With r2SCAN+rVV10, we obtain for CsCeSnSe3 in P21/m a n(Cs 5p) per atom summed over filled states of 6.0, a centroid of the occupied Cs 5p PDOS (E_VBM = 0) of -9.46 eV, a n(Ce 5d) per atom summed over filled states of 1.7, a n(Ce 4f) per atom summed over filled states of 1.2, a centroid of the occupied Ce 4f PDOS (E_VBM = 0) of -0.27 eV and a n(Sn 5s) per atom summed over filled states of 1.6. Calculations on Bi_Ti in O₀.₆₆₆₇Ti₀.₃₃₃₃ glass with HSE (remark: this method missed its lab check; a learned potential made the glass) yield a standard deviation over sites of the vertical charge transition level above the VBM, charge +1 to 0 of 0.25 eV, a standard deviation over sites of the vertical charge transition level above the VBM, charge 0 to +1 of 0.27 eV, a standard deviation over sites of the vertical charge transition level above the VBM, charge 0 to -1 of 0.27 eV and a standard deviation over sites of the vertical charge transition level above the VBM, charge -1 to 0 of 0.22 eV. With a dielectric-dependent hybrid + SOC, we obtain for the AgNbO₃/KNbO₃ interface, (001) orientation, at the in-plane lattice constant of SrTiO₃ (remark: this method failed a lab check: barrier for electrons) a conduction band discontinuity ΔE_c (positive if higher in KNbO₃) of -0.090 eV. With r2SCAN+rVV10, we obtain for Fr2NbOCl5 in I4mm an energy separation between the two highest valence bands of 0.00 eV. Calculations on the (112̄0) surface plane of trigonal NiRh₃Ga₂ in P3̄m1, trigonal (NiRh₃Ga₂ termination above NiRh₃Ga₂) with r²SCAN yield an E_vac − E_F of 4.76 eV. Calculations on HfZr2N2 in Immm with HSE yield an E_form of -1.51 eV/atom. With r²SCAN, we obtain for the (101̄4) surface plane of rhombohedral La₂OSeF₂ in R3̄m, rhombohedral (F termination above La) a surface energy per unit area of 0.58 J/m2. With r2SCAN+rVV10, we obtain for triclinic C₉H₃BCl₄F₂N₂ in P1̄, triclinic a mean C Bader volume of 9.4 Å3, a mean H Bader volume of 6.2 Å3, a mean B Bader volume of 1.2 Å3, a mean N Bader volume of 11.8 Å3, a mean Cl Bader volume of 29.4 Å3 and a mean F Bader volume of 16.1 Å3. With r²SCAN, we obtain for tetragonal ordered TiNiCuIn₀.₅Ga₀.₅ in P4̄m2, tetragonal an imaginary part of the interband dielectric function at 3 eV of 15 and an imaginary part of the interband dielectric function at 5 eV of 9.5. Calculations on interstitial Hg in Hg(NO3)(OH) in P21/c (in equilibrium with the phases into which the crystal would decompose) with r2SCAN+rVV10 with HSE06 band edges (remark: further charges may be stable) yield a formation energy for E_F in the middle of the band gap of 1.86 eV. With r²SCAN, we obtain for hexagonal VCoSi in P6̄2m, hexagonal a mass density of 6.40 g/cm3, an energy relative to competing phases of 53 meV/atom, an E_coh of 5.19 eV/atom and a total DOS at the Fermi energy of 0.78 per eV per atom. Calculations on the SrPd₅(0001)/LuMg(111) interface with r2SCAN+rVV10 yield an interface separation energy of 5.67 J/m2, a shortest nearest-neighbor distance across the interface of 2.64 Å and an interfacial contact potential of 2.17 eV. With r2SCAN+rVV10, we obtain for NbSbTe in C2/m a B_0 of 74 GPa. Calculations on CuGaSe₂(110) on AlGaAs₂(100) [zincblende (110)] with r2SCAN+rVV10 with HSE06 band edges yield a valence band discontinuity ΔE_v (positive if higher in CuGaSe₂) of -0.143 eV and a conduction band discontinuity ΔE_c (positive if higher in CuGaSe₂) of -0.529 eV. With r²SCAN, we obtain for orthorhombic Ca₂Au₃Ge in Pmm2, orthorhombic an absorption cross section per unit volume of a small sphere in water from 400 to 700 nm of 22 μm²/μm³ and an absorption cross section per unit volume of a small sphere in water from 700 to 1350 nm of 9.4 μm²/μm³. Calculations on zinc-blende CdSe in F-43m with r²SCAN yield a lattice dilation term of the bandgap temperature coefficient at 300 K of -0.02 meV/K, a lattice expansion contribution to the zero-point renormalization of the band gap of -7 meV and a thermal expansion contribution to the band gap renormalization at 300 K (including zero-point expansion) of -8 meV. Calculations on monoclinic Y₂Se₃ in C2/m, monoclinic with r2SCAN+rVV10 yield a B_0 of 46 GPa. Calculations on orthorhombic TiAsTe in Immm, orthorhombic with r2SCAN + SOC (remark: The undoped crystal's own electrons and holes change the coefficient by 10 μV/K or more up to 10²¹ per cm³ at 300 K, up to 10²¹ at 600 K and up to 10²¹ at 900 K, and the second set's often at heavier doping and lower temperature too. Those values, of which some even have their sign reversed, hang on the overlap, and on giving electrons and holes the same relaxation time. r2SCAN can close a real gap. HSE06 gives these bands no gap) yield an undoped electrical conductivity over relaxation time along the a axis at 300 K of 61 ×10¹⁸ per Ω m s, an undoped electrical conductivity over relaxation time along the a axis at 600 K of 64 ×10¹⁸ per Ω m s, an undoped electrical conductivity over relaxation time along the a axis at 900 K of 69 ×10¹⁸ per Ω m s, a relaxation-time-normalized electrical conductivity of the undoped crystal parallel to the b axis at 300 K of 21 ×10¹⁸ per Ω m s, a relaxation-time-normalized electrical conductivity of the undoped crystal parallel to the b axis at 600 K of 30 ×10¹⁸ per Ω m s and a relaxation-time-normalized electrical conductivity of the undoped crystal parallel to the b axis at 900 K of 45 ×10¹⁸ per Ω m s. Calculations on orthorhombic ordered In₀.₄Ga₀.₄Al₀.₂As in Imm2, orthorhombic with HSE yield a calculated E_g of 1.01 eV. With r²SCAN, we obtain for tetragonal Ti₂Fe₂CoRhAl₂ in P4̄m2, tetragonal a mean Ti Bader volume of 8.9 Å3, a mean Fe Bader volume of 15.8 Å3, a mean Co Bader volume of 17.4 Å3, a mean Rh Bader volume of 21.4 Å3 and a mean Al Bader volume of 5.9 Å3. With r2SCAN+U, we obtain for tetragonal ZnNi₂O₄ in I4₁/a, tetragonal (at 300 kelvin) a median mean free path (MFP) of heat-conducting phonons of 110 nm, a median heat-carrier speed of 3.7 km/s and a median phonon lifetime (heat-carrying modes) of 26 ps. With r²SCAN, we obtain for tetragonal YbHfRh₂ in P4/mmm, tetragonal an imaginary part of the interband dielectric function at 3 eV of 9.0 and an imaginary part of the interband dielectric function at 5 eV of 11. Calculations on monoclinic Ag(NO₃)₂ in C2/c, monoclinic with r2SCAN+rVV10 yield an electron effective mass m* of 1.70 mₑ. With GGA-PBEsol, we obtain for rhombohedral Al₇NAs₆ in R3, rhombohedral a minimum optical phonon frequency ω_min at the Γ point (imaginary modes negative) of 97.48 cm^-1, an average ε_∞ of 9.936 and a n_∞ (orientational average) of 3.152. Calculations on tetragonal MgHfN₂ in I4₁/amd, tetragonal with r²SCAN yield an average longitudinal optical (LO) phonon energy of 81 meV. Calculations on triclinic ordered SrPb₂O₂Br₀.₅Cl₁.₅ in P1, triclinic (under biaxial strain of -3% in the (001) plane) with rev-vdW-DF2 yield a calculated E_g of 2.19 eV. With MS-PBEl, we obtain for monoclinic Hf₂TiS₄Se₂ in Cm, monoclinic ((001)-plane biaxial strain: +1%, cell clamped out of plane) a calculated E_g of 0.60 eV. Calculations on monoclinic Cs₂EuF₅ in C2/m, monoclinic with r²SCAN yield an energy offset ΔE to the next same-spin valence band of 0.00 eV and an energy separation between the spin-up and spin-down valence-band maxima of 1.71 eV. With HSE06 + SOC, we obtain for conduction-band electrons in triclinic PtSi₃As₂ in P1, triclinic a Seebeck coefficient at 900 K and a carrier concentration of 1e+18 cm⁻³ of -426 uV/K, a Seebeck coefficient at 900 K and a carrier concentration of 1e+19 cm⁻³ of -400 uV/K, a Seebeck coefficient at 900 K and a carrier concentration of 1e+20 cm⁻³ of -226 uV/K and a Seebeck coefficient at 900 K and a carrier concentration of 1e+21 cm⁻³ of -78 uV/K. Calculations on Sr2RhNbO6 in Fm-3m with r²SCAN yield a shear modulus G of 93.2 GPa, a Young's modulus E of 240 GPa, a Poisson's ratio (μ) of 0.29, a mass density of 6.18 g/cm3, a bulk modulus of 186 GPa and an elastic anisotropy (universal index) of 0.48. With DD-r2SCANH, we obtain for orthorhombic AuAlS₂ in Pccm, orthorhombic a calculated E_g of 2.51 eV. With r2SCAN+rVV10 with HSE06 band edges, we obtain for Se on As's site in orpiment (As2S3) in P21/c (site 4e at 0.1 0.31 0.23) a ZPL energy for hole capture by the -1 charge state of 1.46 eV, a reorganisation energy λ for hole capture by a centre of charge -1 of 0.78 eV, a mean phonon energy of the q → q + 1 hole-capture transition with q = -1 of 9 meV, a HR factor S, lower limit (h⁺ capture, charge state -1) of 83.5, a classical barrier ΔE_b for non-radiative hole capture in the -1 charge state of 0.15 eV and a photoluminescence peak energy for radiative recombination of a valence-band hole with the defect in charge state -1 of 0.68 eV.